| compound | symmetry | theory | remark | total spin moment [μB per formula unit] |
|---|---|---|---|---|
| Ti6Al2Ge | P-62m | r2SCAN meta-GGA | - | 0.00 |
| Co2FeAl | I4/mmm | r²SCAN+rVV10 | - | 5.02 |
| cubic CdO2 | Pa-3 | r2SCAN meta-GGA | - | 0.00 |
| τ-Hf2Ni21B6 | - | r2SCAN meta-GGA | - | 0.00 |
| Au2IrWSe6 | P-1 | r²SCAN+rVV10 | - | 0.00 |
| MoIn4 | Im-3m | r²SCAN+rVV10 | - | 0.00 |
| Ag4AsSe4Cl | P21 | r2SCAN meta-GGA | - | 0.00 |
| Fe2O3 | R-3c | HSE06 hybrid DFT | other calculations of this phase find no net moment | 2.0 |